Q: What does r2SCAN+U give for Ag2PbFeF8 [P2/m]?
A: The m<sub>h</sub>* at 17° from [101] is 3.5 mₑ, the m<sub>h</sub>* along b is 8.2 mₑ and the hole eff. mass (20° from a) is 22 mₑ.